* tetragonal SnSi4 (I41/amd): PET-MAD-S 1.6 (machine-learned potential) unit-cell volume 455.8 Å³, number of formula units Z 4, volume per atom 22.79 Å³
* tetragonal Pb2HfTiO6 (P4/mmm): LDA cell volume V 127.2 Å³, number of formula units Z 1
* tetragonal CaPd2CuH (P4/mmm): PBE unit cell volume 69.90 Å³, number of atoms in the cell 5
* tetragonal CdMgPt2Al (I-4m2): optPBE-vdW unit cell volume (10 atoms) 187.2 Å³
* orthorhombic Rb2CdZnH2Te2 (Pmc21): r²SCAN+rVV10 unit cell volume 447.7 Å³, number of atoms in the cell 16
* B1 MgTe: PET-OMat-S (machine-learned potential) conventional cell volume 213.1 Å³, number of atoms in the cell 8, volume per atom 26.63 Å³
* monoclinic HfTaSe2Te2 (Cm): r²SCAN+D3(BJ) unit cell volume 627.6 Å³, number of atoms in the cell 24, volume per atom 26.15 Å³
* orthorhombic InAlP2 (Pna21): HSEsol unit cell volume (16 atoms) 358.9 Å³
* orthorhombic Pt5PdCo6 (Immm): PET-OMat-S (machine-learned potential) volume of the unit cell 321.9 Å³, number of formula units Z 2
* monoclinic KPuO3Cl (P21/m): r2SCAN volume of the conventional unit cell 240.7 Å³, number of atoms in the cell 12, volume per atom 20.06 Å³
* monoclinic Bi2OsO6 (C2/c): r2SCAN unit cell volume 469.4 Å³, number of atoms in the cell 36
* YSc2Ga9 (P4/mmm): r2SCAN unit cell volume (Z = 1) 211.7 Å³